First-principles data

[HSEsol] rhombohedral Au6InBi5 in R32: unit cell volume (hexagonal axes) = 874.5 Å³, number of atoms in the cell = 36
[HSE06+D3] orthorhombic ScSbTe3 in Pnma: volume of the conventional unit cell = 600.8 Å³, number of formula units Z = 4
[PBEsol+D3] cubic AlB3P4 in P-43m: cell volume V (Z = 1) = 110.3 Å³
[r2SCAN] hexagonal CrV2WN4 in P-6m2: cell volume (8 atoms) = 71.18 Å³
[r2SCAN] tetragonal Y2MgPd2 in P4/mbm: unit cell volume = 222.6 Å³, number of formula units Z = 2
[HSE06] Mg3GaC in Pm-3m: conventional cell volume (5 atoms) = 84.76 Å³
[WC] monoclinic CdHgSeS in Cc: volume of the conventional unit cell = 432.4 Å³, number of formula units Z = 4
[PBEsol] SmCu2In in Fm-3m (remark: not the ground state): unit cell volume = 294.6 Å³, number of formula units Z = 4
[PBE] RbSrLaWO6 in F-43m: volume of the conventional unit cell (40 atoms) = 644.1 Å³, volume per atom = 16.10 Å³
[PBE+U] monoclinic AgNiP2O7 in Cc: unit-cell volume = 611.2 Å³, number of formula units Z = 4
[r2SCAN] CSn2Pb in Pmn21: volume of the unit cell = 211.3 Å³, number of formula units Z = 2
[r2SCAN+rVV10] hexagonal K2ThCl6 in P-62m: unit cell volume (Z = 1) = 232.5 Å³
[PBEsol] Sc2Ni2Sn in P4/mbm: unit cell volume = 164.8 Å³, number of formula units Z = 2
[MACE-MPA-0 (machine-learned potential)] orthorhombic Ti2Nb2CoRu3 in Fmmm: unit cell volume (Z = 4) = 480.3 Å³
[r2SCAN] hexagonal CaPtH6 in P63mc: conventional cell volume (Z = 2) = 180.2 Å³, volume per atom = 11.26 Å³
[r2SCAN] triclinic Y7Zr8TiN16 in P-1: unit cell volume = 412.8 Å³, number of formula units Z = 1
[r2SCAN] orthorhombic HfZr2Ir3 in Immm: unit cell volume (Z = 2) = 217.1 Å³
[HSE06] rhombohedral ordered In0.5Ga0.5N in R3m: unit cell volume (hexagonal axes, 24 atoms) = 321.4 Å³, volume per atom = 13.39 Å³
[SevenNet-0 (machine-learned potential)] tetragonal Sc2InN3 in P4/nmm: unit-cell volume (Z = 2) = 144.1 Å³
[HSE06] Ba2NbS2Se2 in I4/mmm: unit cell volume (14 atoms) = 379.8 Å³, volume per atom = 27.13 Å³
[HSE06] monoclinic Pb2CdTeO6 in P21/c: unit cell volume = 285.2 Å³, number of atoms in the cell = 20
[PBEsol] TaNi5 in P-62m: cell volume (Z = 1) = 68.40 Å³
[HSE06] rhombohedral Rb2SrZnBi2 in R-3m: cell volume V (hexagonal axes) = 747.2 Å³, number of atoms in the cell = 18, volume per atom = 41.51 Å³
[r2SCAN] monoclinic Ba3Sc2P4 in C2/c: volume of the unit cell (36 atoms) = 1051 Å³, volume per atom = 29.20 Å³